Calculated properties

CsTbZnSe3 (Cmcm) by HSEsol => E<sub>form</sub> -1.63 eV per atom
Th2Ir6B3 (Pmm2) by PBEsol => E<sub>form</sub> -0.68 eV per atom
rhombohedral TiNbN<sub>2</sub> (No. 160) by PET-MAD-S 1.6 (machine-learned potential) => E<sub>form</sub> -1.31 eV per atom
cubic Mo<sub>3</sub>Ag (No. 221) by PBEsol => E<sub>form</sub> 0.38 eV per atom
cubic Laves phase Os<sub>2</sub>La, spin-unpolarized by PBE => E<sub>form</sub> -0.01 eV per atom
rhombohedral Y<sub>3</sub>LaO<sub>6</sub> (No. 166) by r2SCAN => E<sub>form</sub> -3.39 eV per atom
rhombohedral Ir<sub>7</sub>La<sub>2</sub> (No. 166) by r2SCAN => E<sub>form</sub> -0.50 eV per atom
rhombohedral B<sub>2</sub>SeS (No. 160) by r2SCAN => E<sub>form</sub> -0.32 eV per atom
D019 SnNi<sub>3</sub> by r2SCAN => E<sub>form</sub> -0.13 eV per atom [experiment: formation enthalpy = -24.6 kcal/mol (MgCd3 type, 298 K)]
MoS2 (P31m) by PBE => E<sub>form</sub> -0.68 eV per atom [experiment: MoS2 (P63/mmc): formation enthalpy = -276 kJ/mol]
hexagonal LuCsS<sub>2</sub> (No. 194) by r²SCAN+rVV10 => E<sub>form</sub> -2.12 eV per atom
tetragonal CePO<sub>4</sub> (No. 121) by r²SCAN+U => E<sub>form</sub> -3.32 eV per atom [experiment: CePO4 (monazite, P21/c): formation enthalpy = -464.6 kcal/mol]
cubic NiMgTe (No. 216) by r2SCAN => E<sub>form</sub> -0.49 eV per atom
trigonal TlI<sub>2</sub> (No. 164) by r²SCAN+rVV10 => E<sub>form</sub> -0.38 eV per atom
tetragonal CoMnThSi<sub>2</sub> (No. 139) by r2SCAN => E<sub>form</sub> -0.67 eV per atom
orthorhombic GaPd<sub>2</sub>LaSb (No. 28), 2/2 superlattice by optB88-vdW => E<sub>form</sub> -0.80 eV per atom
Ag5Re3O12 (P321) by r2SCAN => E<sub>form</sub> -1.15 eV per atom
tetragonal AlCu<sub>2</sub>Ti (No. 99) by PBEsol => E<sub>form</sub> -0.21 eV per atom
trigonal Cd<sub>2</sub>SrAs<sub>2</sub> (No. 164) by LDA => E<sub>form</sub> -0.63 eV per atom
rhombohedral GaBP<sub>2</sub> (No. 160) by LDA => E<sub>form</sub> -0.18 eV per atom
tetragonal HgCaNa<sub>2</sub> (No. 99) by r²SCAN+rVV10 => E<sub>form</sub> -0.28 eV per atom
tetragonal AlInZnS<sub>4</sub> (No. 82) by r²SCAN+rVV10 => E<sub>form</sub> -1.01 eV per atom
anti-K2NiF4-type K<sub>4</sub>OBr<sub>2</sub> by vdW-DF-cx => E<sub>form</sub> -1.53 eV per atom
orthorhombic BiBr<sub>3</sub> (No. 58) by r²SCAN+D4 => E<sub>form</sub> -0.81 eV per atom [experiment: BiBr3 (P21/c): formation enthalpy = -276 kJ/mol (298 K)]
orthorhombic Au<sub>2</sub>ZnBr<sub>3</sub>Cl (No. 46) by r²SCAN+rVV10 => E<sub>form</sub> -0.48 eV per atom
rutile HfO<sub>2</sub> by r2SCAN => E<sub>form</sub> -3.76 eV per atom [experiment: HfO2 (monoclinic, P21/c): formation enthalpy = -1113 kJ/mol (298 K)]
tetragonal HgTl<sub>4</sub>I<sub>4</sub>Br<sub>2</sub> (No. 128) by r2SCAN => E<sub>form</sub> -0.73 eV per atom
orthorhombic Au<sub>4</sub>SrNa (No. 44) by PBEsol => E<sub>form</sub> -0.42 eV per atom
cubic Li<sub>8</sub>I<sub>7</sub>Cl (No. 225) by PBE (remark: doubtful: it includes the strain energy of another functional's geometry) => E<sub>form</sub> -1.39 eV per atom
hexagonal Ga<sub>6</sub>K<sub>2</sub>Ge (No. 175) by PBE => E<sub>form</sub> 0.12 eV per atom
monoclinic Mn<sub>2</sub>NiRb<sub>2</sub>O<sub>6</sub> (No. 12) by r2SCAN => E<sub>form</sub> -1.81 eV per atom
cubic In<sub>4</sub>Sb<sub>3</sub>As (No. 215) by PBE => E<sub>form</sub> -0.14 eV per atom